Computed values

Q: What does DFT-PBEsol give for K₂FeSe₂O₆ (R3̄m, no. 166)?
A: The lattice parameter a is 5.553 Å, the c-axis lattice parameter is 18.35 Å, the ρ_calc is 3.945 g/cm^3 and the average nearest-neighbor distance ⟨d_NN⟩ is 1.941 Å.

Q: What does DFT-r2SCAN give for antiperovskite Cu₃ZnN?
A: The bulk modulus B_0 is 141 GPa.

Task: estimate the DFT-r2SCAN result for Ca₄O₃F₂ (C2/m, no. 12) (at 300 K).
Answer: phonon thermal conductivity 7.6 W m-1 K-1, κ_L (isotopically pure) 7.7 W m-1 K-1, lattice thermal conductivity of a polycrystal with 100 nm grains 5.6 W m-1 K-1, lattice contribution to the thermal diffusivity 3.3 mm²/s, isochoric heat capacity per unit volume 2.30 MJ/(m³ K) and heat-capacity-weighted mean anharmonic linewidth relative to frequency (%) 1.8

Task: estimate the GW (G0W0@HSE06) result for RbCdCl₂Br (P4/mmm, no. 123) (on the lattice of CsCdCl2Br).
Answer: calculated E_g (direct) 4.493 eV

Task: estimate the DFT-r2SCAN result for YMgPt₂ (P4/mmm, no. 123).
Answer: hyperbolic spectral bandwidth Δ(ħω) 0.00 eV and mean interband ε″ (800–2500 nm) 27

Task: estimate the DFT-PBEsol result for La4PtO8 (Cmmm).
Answer: calculated E_g 1.75 eV

Task: estimate the r2SCAN+rVV10 result for CsHgInI₄ (P2₁/m, no. 11).
Answer: In 5p electron count per atom (filled states) 1.7, I 5p electron count per atom (filled states) 5.3 and occupied I 5p band center relative to the valence band maximum -1.62 eV

Task: estimate the r2SCAN+U result for MgNiTi₂O₆ (R3, no. 146).
Answer: formation enthalpy -2.87 eV atom⁻¹